Compound  Space group  System  Theory  Result
Pd1 Ru1 Y2  Fm-3m, cubic  Mössbauer hyperfine parameters of 99Ru  r²SCAN  chemical isomer shift of Ru relative to ruthenium metal -0.02 mm/s; Ru quadrupole interaction eQV_zz 0.00 mm/s
Au3 Ru1 Sc4  P4/mmm, tetragonal  Mössbauer hyperfine parameters of 99Ru  r²SCAN  chemical isomer shift of Ru relative to ruthenium metal -0.12 mm/s; Ru quadrupole interaction eQV_zz 0.39 mm/s; EFG tensor eigenvalue Vzz for Ru 5.04 ×10²¹ V/m²; ηQ(Ru) 0.00
Hf6 Ru1 Sn2  P-62m, hexagonal  Mössbauer hyperfine parameters of 99Ru  r²SCAN  chemical isomer shift of Ru relative to ruthenium metal 0.22 mm/s; Ru quadrupole interaction eQV_zz 1.38 mm/s; EFG tensor eigenvalue Vzz for Ru 17.8 ×10²¹ V/m²; ηQ(Ru) 0.00
Ag1 O3 Ru1  R-3, rhombohedral  Mössbauer hyperfine parameters of 99Ru  r²SCAN  chemical isomer shift of Ru relative to ruthenium metal -0.04 mm/s; Ru quadrupole interaction eQV_zz 0.46 mm/s; EFG tensor eigenvalue Vzz for Ru 5.96 ×10²¹ V/m²; ηQ(Ru) 0.00
Ir1 Ru1 Ti2  P4/mmm, tetragonal  Mössbauer hyperfine parameters of 99Ru  r²SCAN  chemical isomer shift of Ru relative to ruthenium metal 0.00 mm/s; Ru quadrupole interaction eQV_zz 0.04 mm/s; EFG tensor eigenvalue Vzz for Ru 0.56 ×10²¹ V/m²; ηQ(Ru) 0.00
Ra2CaRuO6  Fm-3m  99Ru Mössbauer spectrum  r²SCAN  chemical isomer shift of Ru relative to ruthenium metal 0.31 mm/s; Ru quadrupole interaction eQV_zz -0.49 mm/s; EFG tensor eigenvalue Vzz for Ru -6.38 ×10²¹ V/m²; ηQ(Ru) 0.00
Mn1 Ru1 Ta2  P4/mmm, tetragonal  Mössbauer hyperfine parameters of 99Ru  r²SCAN  chemical isomer shift of Ru relative to ruthenium metal 0.11 mm/s; Ru quadrupole interaction eQV_zz 0.29 mm/s; EFG tensor eigenvalue Vzz for Ru 3.78 ×10²¹ V/m²; ηQ(Ru) 0.00
Li2 O6 Ru1 Te1  Pnn2, orthorhombic  Mössbauer hyperfine parameters of 99Ru  r²SCAN  chemical isomer shift of Ru relative to ruthenium metal -0.24 mm/s; Ru quadrupole interaction eQV_zz 1.38 mm/s; EFG tensor eigenvalue Vzz for Ru 17.9 ×10²¹ V/m²; ηQ(Ru) 0.33
B2 Ru1 Ta2  P4/mbm, tetragonal  Mössbauer hyperfine parameters of 99Ru  r²SCAN  chemical isomer shift of Ru relative to ruthenium metal -0.03 mm/s; Ru quadrupole interaction eQV_zz -0.15 mm/s; EFG tensor eigenvalue Vzz for Ru -1.88 ×10²¹ V/m²; ηQ(Ru) 0.00
Hf1 Mn1 Ru1 Zr1  P4mm, tetragonal  Mössbauer hyperfine parameters of 99Ru  r²SCAN  chemical isomer shift of Ru relative to ruthenium metal -0.01 mm/s; Ru quadrupole interaction eQV_zz 0.12 mm/s; EFG tensor eigenvalue Vzz for Ru 1.58 ×10²¹ V/m²; ηQ(Ru) 0.00
Hf1 Ru2 Sc1  P4/mmm, tetragonal  Mössbauer hyperfine parameters of 99Ru  r²SCAN  chemical isomer shift of Ru relative to ruthenium metal -0.10 mm/s; Ru quadrupole interaction eQV_zz -0.01 mm/s; EFG tensor eigenvalue Vzz for Ru -0.106 ×10²¹ V/m²; ηQ(Ru) 0.00
Ba2 Nb1 O6 Ru1  Fm-3m, cubic  Mössbauer hyperfine parameters of 99Ru  r²SCAN  chemical isomer shift of Ru relative to ruthenium metal -0.57 mm/s; Ru quadrupole interaction eQV_zz 0.00 mm/s
Lu1 O4 Ru1  P2_1/c, monoclinic  Mössbauer hyperfine parameters of 99Ru  r²SCAN  chemical isomer shift of Ru relative to ruthenium metal 0.05 mm/s; Ru quadrupole interaction eQV_zz 0.21 mm/s; EFG tensor eigenvalue Vzz for Ru 2.68 ×10²¹ V/m²; ηQ(Ru) 0.53
Hf1 Ru1 Ti4  C2/m, monoclinic  Mössbauer hyperfine parameters of 99Ru  r²SCAN  chemical isomer shift of Ru relative to ruthenium metal 0.18 mm/s; Ru quadrupole interaction eQV_zz 0.37 mm/s; EFG tensor eigenvalue Vzz for Ru 4.83 ×10²¹ V/m²; ηQ(Ru) 0.82